BaY2AgAu2In3 in Amm2
functional: r2SCAN
maximum ρλ over the transport axes: 37.2 ×10⁻¹⁶ Ω m²